We ran PBEsol+DMFT on In3MgRh (Pm-3m) and found that its calculated VBM–CBM gap is 0.00 eV.
We ran r2SCAN on YbCsP2O7 (P21/c) and found that its magnetic moment on the ytterbium atom is 0.95 μ_B.
When Zr2AtCl5 (Amm2) is calculated with r2SCAN+rVV10, the number of electrons in occupied 4d states per Zr atom is 2.5, the centre of gravity of the occupied Zr 4d states with respect to the top of the valence band is -4.25 eV, the number of electrons in occupied 6p states per At atom is 5.1, the centre of gravity of the occupied At 6p states with respect to the top of the valence band is -3.42 eV, the number of electrons in occupied 3p states per Cl atom is 5.4 and the centre of gravity of the occupied Cl 3p states with respect to the top of the valence band is -5.49 eV.
We ran r2SCAN on Cu9Mg2Pr (P63/mmc) and found that its abs. cross section per particle volume (small sphere in water, 400–700 nm) is 22 μm²/μm³ and its abs. cross section per particle volume (small sphere in water, 700–1350 nm) is 2.3 μm²/μm³.
We ran r2SCAN on Hf6Zn5Ga (Immm) and found that its volume is 17.7 A^3/atom.
We ran r2SCAN on CoFeV (I4mm) and found that its resistivity × MFP, worst axis is 11.1 ×10⁻¹⁶ Ω m² and its spin polarization of the current is -9 %.
When a (11-20)-oriented surface of ordered Mg0.8Cd0.2Te (R3m) (t_film = 6.8 Å) is calculated with PBEsol, the VBM depth below vacuum is 5.59 eV.
When NpMgTlBr6 (P-31c) is calculated with r2SCAN+U, the net spin moment is 0.44 μB per atom.
When Mn4O7 (P-1) is calculated with r2SCAN+U, the formation energy from the elements is -1.88 eV per atom.
We ran r2SCAN+U on NiTeO2 (P1) and found that its Néel temperature TN is 63 K, its magnetic transition temperature (MFA) is 98 K, its Weiss constant θ is -99 K, its magnon bandwidth is 36 meV, its highest magnon speed is 9.8 km/s and its smallest spin wave velocity is 5.7 km/s.
We ran r2SCAN+rVV10 on Bi2Rb2S3F2 (C2/m) and found that its formation energy relative to the convex hull is 0.0 meV per atom, its cohesive energy per atom is 3.55 eV per atom, its ρ is 5.39 g/cm³ and its formation energy per atom including spin-orbit coupling is -1.490 eV per atom.
When InZrY2 (P4/mmm) is calculated with r2SCAN, the electric field gradient Vzz at Y is -2.38 ×10²¹ V/m², the EFG asymmetry parameter η at the Y site is 0.02, the electric field gradient Vzz at Zr is -4.75 ×10²¹ V/m², the EFG asymmetry parameter η at the Zr site is 0.00, the modulus of the zirconium nuclear quadrupole coupling e²Qq/h is 20.2 MHz and the highest nuclear quadrupole resonance frequency of zirconium is 6.06 MHz.